Computed values

Crystal; Symmetry; Functional; Result
Pu2Br4F; R-3m, No. 166; r²SCAN+U; "magnetisation 0.63 T; spin polarisation at Fermi level 100 %"
Na2AuF6; P2_1/c, No. 14; r2SCAN; magnetisation 0.091 T
RbNpTiO5; C2/c; r2SCAN; magnetisation 0.17 T
Mn13FeSi2O22; P-3m1; r²SCAN+U; "magnetisation 1.45 T; spin polarisation at Fermi level 100 %"